Computed values

crystal; space group; functional; result
intermetallic CaMgPb; Pnma; r²SCAN; "sunlight absorbed by an opaque piece 45 %; daylight through a 10 nm film 11 %; width of hyperbolic range 0.00 eV; mean interband ε2 from 800 to 2500 nm 6.0"
CrMn2CoN (chromium manganese cobalt nitride); P4/mmm; r²SCAN; formation energy -0.26 eV per atom